Calculated properties

ordered Mg0.75Hg0.25O in Pmn21 by DFT-r2SCAN => formation energy -2.20 eV/atom
ScNiCu2 in I4/mmm by DFT-r2SCAN => absorption of a small sphere in water (400 to 700 nm) 11 μm²/μm³, absorption of a small sphere in water (700 to 1350 nm) 4.9 μm²/μm³
RhPtAg2Al4 in P4mm by DFT-HSE06 => formation energy -0.60 eV/atom
Fr3WF7 in P4/mbm by r2SCAN+U => sizes of spin moments (with spin-orbit coupling, W) 0.89 μB, net spin moment (with spin-orbit coupling) 1.93 μB per formula unit
ZnMoN2(10-11) surface in P63mc, N-terminated, with N and ZnN beneath and, on the other side, N-terminated, with Mo beneath by DFT-r2SCAN => mean surface energy 2.52 J/m², mean tensile surface stress averaged over directions 2.0 N/m
Hf2PdAg3 in P4mm by DFT-r2SCAN => mean Bader basin volume (Hf) 14.3 Å³, mean Bader basin volume (Pd) 20.1 Å³, mean Bader basin volume (Ag) 19.7 Å³
IrAsS in Pca21 by DFT-HSE06 => computed band gap 2.24 eV
BaP10 in Cmc21, T = 300 K by DFT-r2SCAN => frequency below which heat is carried in 100 nm grains (50%) 111 cm-1, frequency below which heat is carried in 100 nm grains (90%) 210 cm-1
Tl3Sm2DyS6 in C2/m by r2SCAN+rVV10 => mean electron effective mass 0.91 m_e
EuPdIn4 in Cmcm by DFT-r2SCAN => formation energy -0.58 eV/atom
TlHgAuS2 in P2/c by DFT-HSE06 => computed least direct gap 1.58 eV, computed band gap with spin-orbit coupling 0.78 eV, computed least direct gap with spin-orbit coupling 1.48 eV
YAgCuSn in F-43m by DFT-HSE06 (remark: doubtful: it includes the strain energy of another functional's geometry) => formation energy -0.40 eV/atom
VCrAlC in P-3m1 by DFT-r2SCAN => net magnetic moment 0.00 μB/atom
LaMgPd2Al in I-4m2 by DFT-r2SCAN => formation energy -0.76 eV/atom
InIBr4 in C2/c by DFT-HSE06 => computed layer band gap 3.03 eV
Ti5Fe3 in Immm by DFT-r2SCAN => largest atomic moment 1.32 μB, magnetisation 0.00 T, size of the spin polarisation at Fermi level 0.00 %, lead of parallel spins over the best other order -6 meV per magnetic atom
Ti3Pd5 in P4/mmm by DFT-PBEsol => formation energy -0.63 eV/atom
Mn3Fe in P4/mmm by DFT-r2SCAN => electrons per atom (filled shells, Mn 3d) 5.7, band centre from the Fermi level (filled shells, Mn 3d) -3.16 eV, electrons per atom (filled shells, Fe 3d) 6.9, band centre from the Fermi level (filled shells, Fe 3d) -2.31 eV
Gd6CoTe2 in P-62m by r2SCAN+rVV10 => states at Fermi level with spin-orbit coupling 0.82 per eV per atom
SiSe2 in I-42d, boron-for-silicon substitution (B_Si) by r2SCAN+rVV10 with HSE06 band edges (remark: further charges may be stable) => emission width at 300 K (electron capture at charge 0) 0.41 eV
La4P3 in R-3m by r2SCAN+rVV10 => net magnetic moment 0.06 μB/atom
FrGdCuS3 in Cmcm by DFT-HSE06 => computed least direct gap 0.83 eV
CoAlCr4S8 in F-43m by r2SCAN and HSE06 => electronic permittivity 9.41, ionic permittivity 2.72, refractive index 3.07, birefringence 0.000, reflectance below the gap 0.258, electronic polarisability 43.2 Å³ per formula unit
Ca2Rh2Al in Immm by DFT-r2SCAN => resistivity rise at 300 K 0.36 % per K, resistivity at 77 K 2.3 μΩ cm, resistivity of 8nm wire along best of three axes at 300 K 17 μΩ cm, current weighted mean free path at 300 K 12 nm, Drude lifetime at 300 K 16 fs, electronic thermal conductivity by Wiedemann Franz at 300 K 58 W/(m K)